## Ti6Co5Cu in Immm, orthorhombic
r²SCAN results
spontaneous magnetization: 0.25 T
P(EF): 39 %

## MgZn3O4 in Pmn21
r²SCAN results
compressive thermal stress along a per unit temperature rise in a fixed cell at 300 K: 2.0 MPa/K
thermal pressure slope ∂Pth/∂T along b at 300 K: 1.9 MPa/K
temperature derivative of thermal pressure in the c direction at 300 K: 1.6 MPa/K